{"formula": "O12Sc2Se3", "sg": "P2_1/c", "xc": "r²SCAN", "electron effective mass at 2° from the normal to the ab plane [m0]": 1.4, "me* at 2° from a [m0]": 1.9, "electron effective mass me* along the b direction [m0]": 2.0}
{"formula": "cubic monocalcium silicate perovskite", "sg": "Pm-3m", "case": "Ta on the Ca site (TaCa), 1 in 8", "xc": "DD-PBE0", "remark": "doubtful: the moment doesn't fit the electron count, so bands are partly filled on this k-mesh", "theoretical largest energy gap near the Fermi level [eV]": 3.802, "theoretical gap between the highest occupied and lowest unoccupied levels [eV]": 0.000, "total spin moment per cell [μ_B]": 2.75, "max. atomic spin moment ms [μ_B]": 1.888}
{"formula": "Cu2ZnSnTeSe3", "sg": "Cm", "case": "electrons", "xc": "r²SCAN + SOC", "remark": "The undoped crystal's own electrons and holes change the coefficient by 10 μV/K or more up to 10¹⁹ per cm³ at 300 K, up to 10¹⁹ at 600 K and up to 10²⁰ at 900 K, and the second set's often at heavier doping and lower temperature too. Those values hang on the overlap, and on giving electrons and holes the same relaxation time. r2SCAN can close a real gap. HSE06 gives these bands a gap of 0.48 eV", "thermopower S with 1e+18 carriers/cm³ at room temperature [uV/K]": -44, "thermopower S with 1e+19 carriers/cm³ at room temperature [uV/K]": -104, "thermopower S with 1e+20 carriers/cm³ at room temperature [uV/K]": -55}
{"formula": "Pnma Ni2Si(100) on Fm-3m CaF2(111)", "xc": "r²SCAN+rVV10", "shortest distance across the interface [Å]": 1.99, "interface dipole (ID) [eV]": 1.40}